Crystal; Space group; Method; Remark; Formation energy [eV/atom]; measured
PdPt2Sb2; R-3m; DFT (r2SCAN); -; -0.4; -
Au7Ag2In2; C2/m; hybrid DFT (HSE06); doubtful: it includes the strain energy of another functional's geometry; -0.1; -
La2TlO4F; C2/m; DFT-PBEsol; -; -2.7; -
Ru2ZrAl; Fm-3m; DFT (r2SCAN); -; -0.7; -
BaCdOSe; Cmcm; DFT (r2SCAN); -; -1.8; -
BaSn2F10; C2/c; DFT (r2SCAN); -; -3.1; -
AgCd2GaSe4; I-42m; hybrid DFT (HSE06); -; -0.7; -
Mn3TeCl10; Pnn2; r2SCAN+rVV10; -; -1.3; -
Rb3LaNp2Te6; C2/m; r2SCAN+rVV10; -; -1.5; -
Hf3TiRh2; P4mm; DFT (r2SCAN); -; -0.6; -
Zn2Al2S5; P21; r2SCAN+rVV10; -; -1.1; -
rubidium tellurate; I4/mmm; RPA@r2SCAN; -; -1.5; -
lithium copper vanadate; Imma; r2SCAN0; -; -2.1; -
SrCaSc2P2O2; Pm; hybrid DFT (HSE06); -; -2.2; -
Sc2NiZnSi2; Pmm2; BLYP; doubtful: it includes the strain energy of another functional's geometry; -0.6; -
silicon diselenide; C222_1; DFT (LDA); -; -0.2; SiSe2 (phase not stated): formation enthalpy -177.6 kJ/mol (single crystal, 298.15 K, fluorine combustion calorimetry)
ZnIn4P4S; R3m; MS1; doubtful: it includes the strain energy of another functional's geometry; -0.3; -
MgP2; I4122; DFT (LDA); -; -0.4; -
Pd3Pt3GeSi2; P-6; DFT (r2SCAN); -; -0.7; -
In3Ag2Co2Sb3; P3m1; DFT (r2SCAN); -; 0.1; -
Sc5MgAg3; P6_3/mcm; DFT (r2SCAN); -; -0.1; -
La2SbO2; I4/mmm; SevenNet-l3i5 (machine-learned potential); -; -2.7; -
Cs2CoBr4; P21/m; r2SCAN+U+rVV10; -; -1.5; -
ordered NpBr0.5Cl2.5; Pm; r2SCAN+rVV10; -; -2.4; -
CoCuPt8; Cmmm; DFT (r2SCAN); -; -0.1; -
Sc6W3Sn2C6; P-31m; DFT (r2SCAN); -; -0.5; -
AlGeBi; R-3m; r2SCAN+rVV10; -; 0.2; -
Ce2RhIn8; P4/mmm; DFT (r2SCAN); -; -0.6; -
rock-salt CaSe; Fm-3m; HSE06+D3; -; -2.3; formation enthalpy -88 kcal/mol (298 K)
Li4RhIrO6; C2; DFT (r2SCAN); -; -1.6; -
Sc4BiSb2As; P2/m; DFT (r2SCAN); -; -1.1; -
Ta3Zr5; P4/mmm; r2SCAN+D3(BJ)+SOC; -; 0.2; -